Computed values

PbAl2 [P-3m1]; DFT (LDA); unit-cell volume 63.41 Å³; number of formula units Z 1
BaLaAl6 [P4/nmm]; DFT (r2SCAN); unit-cell volume (Z = 2) 382.6 Å³